r²SCAN+rVV10 gives Gd$_3$RbN$_2$F$_4$ (No. 164) a unit-cell volume of 158.9 Å³, a number of atoms in the cell of 10 and a volume per atom of 15.89 Å³.
rev-vdW-DF2 gives Sn$_2$ZrSe$_6$ (No. 163) a unit-cell volume of 472.9 Å³ and a number of formula units Z of 2.
r²SCAN predicts that Ta3NbW2Pt2 (Pmm2) has a unit-cell volume (8 atoms) of 134.2 Å³.
PET-OMAD-S (machine-learned potential) predicts that phi-AgIn2 (I4/mcm) has a unit-cell volume of 260.9 Å³ and a number of formula units Z of 4.
r²SCAN predicts that Ga$_2$Mn$_2$Ge (No. 12) has a unit-cell volume (Z = 2) of 157.5 Å³.
r²SCAN+rVV10 gives Cu$_3$Te$_2$ (No. 99) a unit-cell volume (5 atoms) of 96.15 Å³.
r²SCAN+D3(BJ) gives Sc$_3$GaCdZnO$_8$ (No. 160) a unit-cell volume (hexagonal axes) of 501.8 Å³ and a number of atoms in the cell of 42.
r²SCAN gives IrRh$_2$Ge$_4$ (No. 12) a unit-cell volume (Z = 2) of 242.5 Å³.
SevenNet-0 (machine-learned potential) gives Ga$_7$P$_6$Sb (No. 160) a unit-cell volume (hexagonal axes, 42 atoms) of 918.1 Å³.
GGA-PBEsol predicts that CdLiCl$_3$ (No. 221) has a unit-cell volume (Z = 1) of 134.1 Å³.
PET-OMat-S (machine-learned potential) predicts that SnLaMg (No. 139) has a unit-cell volume of 348.6 Å³, a number of formula units Z of 4 and a volume per atom of 29.05 Å³.
r²SCAN predicts that W$_5$NbTa$_3$ (No. 44) has a unit-cell volume (Z = 2) of 300.6 Å³.
GGA-PBEsol gives Ga$_2$PSb (No. 122) a unit-cell volume of 382.3 Å³, a number of formula units Z of 4 and a volume per atom of 23.89 Å³.
HSE06 predicts that Zn4SSeTe2 (P3m1) has a unit-cell volume of 201.6 Å³, a number of formula units Z of 1 and a volume per atom of 25.20 Å³.
r²SCAN gives TaBe$_3$N$_3$ (No. 194) a unit-cell volume (Z = 4) of 222.0 Å³.
r²SCAN predicts that Nb6FePt (Pm-3) has a unit-cell volume of 136.0 Å³, a number of atoms in the cell of 8 and a volume per atom of 17.00 Å³.
r²SCAN gives SnZn$_2$Sc (No. 123) a unit-cell volume of 72.96 Å³ and a number of atoms in the cell of 4.
r²SCAN gives Cu$_2$LaSb$_2$ (No. 63) a unit-cell volume (20 atoms) of 448.8 Å³.
PET-OMAD-S+D3(BJ) (machine-learned potential) gives InSb3SeSTe4 (Pm) a unit-cell volume (10 atoms) of 273.4 Å³.
HSE06 predicts that Mo$_2$Ta$_2$GeSi (No. 99) has a unit-cell volume of 94.60 Å³ and a number of formula units Z of 1.
HSE06 predicts that nantokite (CuCl) has a unit-cell volume (Z = 4) of 161.6 Å³.
r²SCAN gives GaZnPS (No. 160) a unit-cell volume (hexagonal axes) of 239.8 Å³ and a number of atoms in the cell of 12.
PET-OMAD-S (machine-learned potential) predicts that TaLaBa$_2$O$_6$ (No. 148) has a unit-cell volume (hexagonal axes, 30 atoms) of 483.9 Å³.
r²SCAN+rVV10 gives ThSbTe (No. 129) a unit-cell volume of 178.7 Å³ and a number of formula units Z of 2.